DFT results

Crystal  Symmetry  Case  Method  Average volume per atom [A^3/atom]
MoPd4Pt5  P4/mmm, tetragonal  -  r2SCAN meta-GGA  15
ZnVP2O7  P-1, triclinic  -  r2SCAN+U  11
Cs3Pb2F9  P-3m1, trigonal  -  r2SCAN meta-GGA  22
AgBiF4  P4/mmm, tetragonal  -  PBEsol+D3(BJ)  15
SrRhAg  Imma, orthorhombic  -  r2SCAN meta-GGA  21
InGa7Sb8  F-43m, cubic  -  r2SCAN meta-GGA  30
Cs2Cu3SnF12  R-3m, rhombohedral  -  r2SCAN meta-GGA  17
Cs2Cu2GeBr6  C2/m  -  r2SCAN+rVV10  31
SrCuGaSi2  I-4m2, tetragonal  -  r2SCAN meta-GGA  18
Mo2Pd3Au3  Pmmm  1 + 1 superlattice  DFT (PBEsol)  15
LuIn3C3  P63/mmc  -  HISS  16
Ga2Te5  I4/m, tetragonal  +2.4% biaxial strain parallel to (001)  PET-MAD-S 1.6 (machine-learned potential)  34